At the N12 level, zircon-type LuPO₄ (I4₁/amd) shows a median optical excitation energy of 11.72 eV. According to rev-vdW-DF2, HfO₃ (Cmcm) (-0.5% (010) biaxial strain) has a median optical excitation energy of 9.160 eV, an E_strain of 0.727 meV atom⁻¹ and an average in-plane stress (tensile positive) of -1.672 GPa. At the mBJ level, Rb₃RhH₆ (Fm-3m) (at a pressure of 3 GPa) shows a median optical excitation energy of 8.980 eV.